GeInMn2 (space group P4/mmm)
functional: SCAN+rVV10
remark: doubtful: it relaxed to a cell whose proportions differ from the given one's by over 8%
unit cell volume (Z = 1): 63.42 Å³

CeClMoO4 (space group Pc)
functional: r2SCAN+D4
unit cell volume: 436.2 Å³
number of atoms in the cell: 28

Au3Cr5 (space group P4/mmm)
functional: DFT (PBEsol)
remark: doubtful
unit cell volume (Z = 1): 114.1 Å³

MnPt3Zn2 (space group P4/mmm)
functional: DFT (PBE)
unit cell volume: 87.72 Å³
number of atoms in the cell: 6

KLaSrTe7 (space group Cmcm)
functional: rev-vdW-DF2
unit cell volume: 1396 Å³
number of formula units Z: 4

Y3Cu3Sb4 (space group I-43d)
functional: r2SCAN+rVV10
unit cell volume (Z = 4): 864.4 Å³

CsCl-type PdSc
functional: DFT (PBE)
unit cell volume: 36.42 Å³
number of atoms in the cell: 2
volume per atom: 18.21 Å³

ZnPb4S4Se (space group R3m)
functional: DFT (r2SCAN)
unit cell volume (hexagonal axes): 760.0 Å³
number of formula units Z: 3

tetragonal Ruddlesden-Popper Hf2O7Sr3 (space group I4/mmm)
functional: PET-MAD-S 1.6 (machine-learned potential)
unit cell volume: 352.5 Å³
number of formula units Z: 2

AgCuCl2 (space group P3m1)
functional: AM05
unit cell volume: 89.75 Å³
number of atoms in the cell: 4

Al2La2O7Sr (space group I4mm)
functional: r2SCANh
unit cell volume (24 atoms): 284.4 Å³

O2V(R)
functional: DFT (r2SCAN)
unit cell volume: 58.57 Å³
number of formula units Z: 2

Rh4Sb3Sn (space group Pm)
functional: DFT (r2SCAN)
unit cell volume (Z = 1): 148.1 Å³

Nb2NiAl3 (space group R-3m)
functional: DFT (r2SCAN)
unit cell volume (hexagonal axes, 18 atoms): 266.7 Å³
volume per atom: 14.82 Å³

Bi2SSeTe (space group R3m)
functional: DFT-LDA
unit cell volume (hexagonal axes, Z = 3): 420.7 Å³
volume per atom: 28.04 Å³

HfPt2Se8Zr (space group C2/m)
functional: PBE+D3(BJ)
unit cell volume (24 atoms): 535.0 Å³
volume per atom: 22.29 Å³

CsHgK3S2 (space group P3m1)
functional: DFT (r2SCAN)
unit cell volume: 282.7 Å³
number of atoms in the cell: 7
volume per atom: 40.39 Å³

Li2PdSe2 (space group Immm)
functional: DFT (PBE)
unit cell volume: 215.8 Å³
number of atoms in the cell: 10

B2 ScZn (space group Pm-3m)
functional: PET-OMAD-S (machine-learned potential)
unit cell volume: 35.93 Å³
number of formula units Z: 1
volume per atom: 17.97 Å³

MgNbRh2 (space group P4/mmm)
functional: DFT (PBEsol)
unit cell volume: 60.74 Å³
number of formula units Z: 1

Cu3Mo3Rh2 (space group R32)
functional: DFT (PBEsol)
unit cell volume (hexagonal axes): 327.7 Å³
number of atoms in the cell: 24

Fe4La8N12P3STi4 (space group P4mm)
functional: DFT (r2SCAN)
unit cell volume (32 atoms): 495.0 Å³

Co3Ge4 (space group C2/m)
functional: SevenNet-0 (machine-learned potential)
unit cell volume: 199.6 Å³
number of atoms in the cell: 14

1T-Se2Sn
functional: DFT-LDA
unit cell volume: 73.56 Å³
number of formula units Z: 1
volume per atom: 24.52 Å³

NaCl-type STi
functional: SevenNet-0 (machine-learned potential)
unit cell volume: 122.8 Å³
number of atoms in the cell: 8

C6K2N6Pt (space group P-31m)
functional: DFT (r2SCAN)
unit cell volume: 320.1 Å³
number of formula units Z: 1

KV2Te3 (space group P21/m)
functional: r2SCAN+rVV10
unit cell volume: 346.1 Å³
number of formula units Z: 2

NOV16 (space group Cmmm)
functional: hybrid DFT (HSE06)
unit cell volume: 437.5 Å³
number of atoms in the cell: 36
volume per atom: 12.15 Å³

IrO8RuSr4 (space group Cmmm)
functional: DFT (r2SCAN)
unit cell volume: 386.0 Å³
number of atoms in the cell: 28
volume per atom: 13.79 Å³

AcCaIn (space group P6_3/mmc)
functional: DFT (r2SCAN)
unit cell volume: 210.2 Å³
number of atoms in the cell: 6

Fe2GeO4 (space group Fd-3m)
functional: r2SCAN+U
unit cell volume: 600.3 Å³
number of formula units Z: 8
volume per atom: 10.72 Å³

PbS (space group P2_1/m)
functional: DFT (r2SCAN)
unit cell volume: 1151 Å³
number of atoms in the cell: 20